First-principles data

| crystal | space group | theory | result |
|---|---|---|---|
| BaS (100) grown on RbCl (100) | - | r²SCAN+rVV10 | work per unit area to separate the interface into two free surfaces 0.572 J m⁻²; shortest interfacial contact distance 3.23 angstrom; interface dipole Δ 0.650 eV |
| B$_6$BaLi$_3$NaO$_{12}$ | #148 | DFT-r2SCAN | modulus of rigidity (G) 35.8 GPa; Young's modulus E 91.2 GPa; Poisson's coefficient ν 0.27; volumetric mass density 3.03 g/cm³; bulk modulus 66.6 GPa; Ranganathan–Ostoja-Starzewski anisotropy index 0.21 |
| Ca2FeNbO6 | P21/c | r²SCAN+U | asymptotic Curie temperature -107 K |
| Fe$_3$RuY$_2$ | #194 | DFT-r2SCAN | interband part of Im ε(ω) at a photon energy of 0.5 eV 58; interband part of Im ε(ω) at a photon energy of 0.75 eV 60; interband part of Im ε(ω) at a photon energy of 1 eV 50; interband part of Im ε(ω) at a photon energy of 1.25 eV 34; interband part of Im ε(ω) at a photon energy of 1.5 eV 30; interband part of Im ε(ω) at a photon energy of 2 eV 20 |